Simulation summary

CuLa₃SiS₇ (#173) was studied in DFT (PBEsol), where its directional harmonic mean hole mass ⟨1/mh*⟩⁻¹ equals 1.160 m0.

Within DFT (r2SCAN), MgSn(AsO4)2 (C2/m) (at 600 K) is found to have a frequency at 50% cumulative lattice thermal conductivity of 74 1/cm and a frequency at 90% cumulative lattice thermal conductivity of 228 1/cm.

Within DFT (PBEsol), the (100) surface of PdF4 (Fdd2) (6.9 Å film) is found to have a surface formation energy of 0.90 J/m^2.

CrCaKBr₆ (#163) was studied in r2SCAN+U+rVV10, where its local magnetic moment on Cr equals 2.92 μ_B.

Within HSE06 with spin-orbit coupling where it matters, averaged at 300 K, over all directions, AlSiTe₃ (#162) is found to have a ⟨mh*⟩ (HSE06) of 0.37 m0.

Within hybrid DFT (HSE06), a substitutional W impurity at the Zr site in monoclinic zirconia (#14) (site fraction 1/8) (remark: doubtful: differences from other cells or methods may come from unequal k-meshes, smearings or other settings) is found to have a maximum atom-resolved spin moment of 1.086 μ_B.

SnGaYLa (#38) was studied in DFT (r2SCAN), where its density of states at the Fermi level equals 0.41 per eV per atom.

Sc₃KTe₅ (#12) was studied in r2SCAN+rVV10, where its mean Bader charge on potassium atoms equals 0.83 e, its mean Bader charge on scandium atoms equals 1.69 e and its mean Bader charge on tellurium atoms equals -1.18 e.

VBeNaO₄ (#82) was studied in DFT (r2SCAN), where its electric field gradient Vzz at O equals 2.81 ×10²¹ V/m², its ηQ(O) equals 0.26, its O quadrupolar coupling constant CQ (absolute value) equals 1.74 MHz and its highest zero-field quadrupole resonance frequency of the O nuclei equals 0.514 MHz.

Within PET-OMAD-S (machine-learned potential), VW4Ge3 (I4/mcm) is found to have an elastic stiffness constant C44 of 93.23 GPa, a Poisson's ratio (Hill) of 0.298, a vL (polycrystal) of 5.154 km s⁻¹, an isotropic aggregate VS of 2.765 km s⁻¹ and a Debye temperature ΘD from the average sound velocity of 376.0 K.

Within DFT (r2SCAN), SrCl₄ (#2) is found to have a density of 2.58 g cm⁻³, an energy relative to the most stable decomposition products of 57 meV/atom and an E_coh per atom of 3.09 eV atom⁻¹.

Within r2SCAN+rVV10, Al5As3Se3 (Pmm2) is found to have a shear modulus of elasticity of 31 GPa and an elastic modulus of 77 GPa.

Within DFT (PBEsol), Cd₂La (#191) is found to have a resistivity–mean free path product in the basal plane of 19.06 10⁻¹⁶ Ω m² and a ρ0λ along c of 7.894 10⁻¹⁶ Ω m².

NaAsTe2 (C2) was studied in r2SCAN+rVV10, where its ΔE(VB1–VB2) equals 0.07 eV.

Within DFT (r2SCAN), Ca₄C₃S (#1) is found to have an imaginary part of the interband dielectric function at 0.5 eV of 11, an imaginary part of the interband dielectric function at 0.75 eV of 7.3, an imaginary part of the interband dielectric function at 1 eV of 4.9, an imaginary part of the interband dielectric function at 1.25 eV of 3.6, an imaginary part of the interband dielectric function at 1.5 eV of 4.0 and an imaginary part of the interband dielectric function at 2 eV of 3.5.

GaAl₆As₅Bi₂ (#160) was studied in PET-MAD-S 1.6 (machine-learned potential) (remark: without LO-TO splitting), where its highest Γ-point phonon frequency equals 376 1/cm.

Within DFT (r2SCAN), TiHf₂C₃ (#62) is found to have a cell volume per atom of 11.8 Å3/atom.

When SiC (phase not stated) is measured, the band gap is 3.25 eV. 87R-SiC (R3m) was studied in DFT (r2SCAN), where its calculated bandgap energy equals 2.36 eV.

Nb₂Na₇O₉ (#2) was studied in DFT (r2SCAN) (remark: the magnetic order is undecided), where its largest atom-resolved magnetic moment equals 0.86 μ_B, its magnetisation μ0M equals 0.05 T and its magnetic energy difference ΔE = E_other − EFM (lowest-energy other order) equals -0.2 meV per magnetic atom.

Within DFT (r2SCAN), Ta2CuGa3 (P63/mmc) is found to have a Ta-5d N(EF) per eV per Ta atom of 0.36, a Cu-3d N(EF) per eV per Cu atom of 0.055, a Ga-4s N(EF) per eV per Ga atom of 0.004 and a Ga-4p N(EF) per eV per Ga atom of 0.057.

NpFeZn₂O₆ (#2) was studied in r2SCAN+U shifted to the HSE06 gap, where its refractive index n at 25° from [010] (λ = 589 nm) equals 2.22, its refractive index at 589 nm for light polarized at 50° to a equals 2.27 and its refractive index at 589 nm at 30° to the c axis equals 2.36.

ordered Ga₀.₅Al₀.₅As (#115) (applied [100]–[001] shear of +3.6%) was studied in DFT-LDA, where its calculated Eg (direct) equals 0.970 eV.

Within r2SCAN+U, Mn₁₁Cu₇O₂₄ (#1) is found to have a calculated band gap Eg of the nonmetallic spin channel of 1.95 eV.

Within DFT (r2SCAN), Sn₄Pd₃MnLa₂ (#115) is found to have a Poisson ratio (ν) of 0.38, a density of 8.14 g cm⁻³, a K of 91.1 GPa and a speed of longitudinal sound waves of 3.91 km s⁻¹.

Within DFT (r2SCAN), AlRuCe₂ (#185) is found to have a net magnetic moment μ of 0.22 μB per atom.

Within DFT (r2SCAN), a neutral Ga-on-Te antisite in a sheet of Ga2TeSe (32-atom cell) is found to have a total spin moment per cell of 1 μ_B and a maximum atom-resolved spin moment of 0.128 μ_B.

Cu₂GeS₂Se (#44) ((001)-plane biaxial strain: -1%) was studied in MACE-MPA-0 (machine-learned potential), where its minimum optical phonon frequency ω_min at the Γ point (imaginary modes negative) equals 66.02 1/cm.

Bi₄SrO₆Br₂ (#139) was studied in BEEF-vdW, where its E_f equals -1.52 eV atom⁻¹.

Within DD-RSH-CAM, a substitutional Ca impurity at the Hf site in ferroelectric orthorhombic hafnium oxide (remark: further charges may be stable) is found to have an E(0/-2) - E_VBM of 1.79 eV and an E_CBM - E(0/-2) of 5.39 eV.

Holes in Cu2MgSiSe3S (Cm) was studied in r2SCAN + spin-orbit coupling, where its Seebeck coefficient at 900 K and a carrier concentration of 1e+18 cm⁻³ equals 785 μV K⁻¹, its Seebeck coefficient at 900 K and a carrier concentration of 1e+19 cm⁻³ equals 587 μV K⁻¹, its Seebeck coefficient at 900 K and a carrier concentration of 1e+20 cm⁻³ equals 391 μV K⁻¹ and its Seebeck coefficient at 900 K and a carrier concentration of 1e+21 cm⁻³ equals 210 μV K⁻¹.

Within r2SCAN+U, Mn₃MgO₇ (#148) (T = 300 K) is found to have a phonon thermal conductivity along the a axis of 48 W/(m·K), a lattice contribution to the b-axis thermal conductivity of 48 W/(m·K) and a lattice part of the thermal conductivity along c of 11 W/(m·K).

Within DFT (r2SCAN), PdCaTeO₆ (#163) is found to have a n(O 2p) per atom summed over filled states of 5.0 and a barycentre of the filled part of the O 2p band referenced to the valence band edge Ev of -2.69 eV.